tetragonal VZnGa2 (P4/mmm) | HSE | net magnetic moment 0.40 μB/atom
interface between Mo3Os and Ge (110) | r²SCAN | interface energy 1.10 J/m²
tetragonal Ba2NF (I41/amd) | r2SCAN shifted to the HSE06 gap | refractive index at 589 nm (across c) 2.31 | refractive index at 589 nm (along c) 2.63
monoclinic BaAu2NbS4 (P21) | r²SCAN | net magnetic moment 0.01 μB/atom
tetragonal Ag3VO4 (I-42m), free carriers (electrons) | r2SCAN + SOC (remark: The undoped crystal's own electrons and holes change the coefficient by 10 μV/K or more up to 10¹⁸ per cm³ at 900 K, and the second set's often at heavier doping and lower temperature too. Those values hang on the gap, and on giving electrons and holes the same relaxation time. r2SCAN usually makes a gap too narrow. HSE06 gives these bands a gap of 1.98 eV) | Seebeck coefficient at 600 K (doping 1e+18 per cm³) -531 μV/K | Seebeck coefficient at 600 K (doping 1e+19 per cm³) -336 μV/K | Seebeck coefficient at 600 K (doping 1e+20 per cm³) -154 μV/K
orthorhombic V2FeRu (Pmmm), SL with (m, n) = (3, 3) | PET-OMat-S (machine-learned potential) | shear modulus (Hill average) 63.42 GPa | Young's modulus (Hill average) 173.4 GPa | Poisson's ratio (Hill average) 0.367 | longitudinal speed of sound in a polycrystal 6.009 km/s | transverse speed of sound in a polycrystal 2.751 km/s | elastic Debye temperature 394.4 K
PdF3 (R-3c) | r²SCAN | field gradient Vzz (F) 21.3 ×10²¹ V/m² | field gradient's asymmetry (F) 0.42
diamond-cubic Ge (Fd-3m), Al on Ge's site next to interstitial F | HSE | transition level above valence band (0/-2) 0.57 eV | transition level below conduction band (0/-2) 0.18 eV